Within r2SCAN+rVV10, BaMg2Se3 [Immm] is found to have a constant-volume specific heat capacity at 298 K of 0.335 J/g·K. Na2Ho2B2TeO10 [#14] was studied in DFT (r2SCAN), where its constant-volume specific heat capacity at 298 K equals 0.433 J/g·K.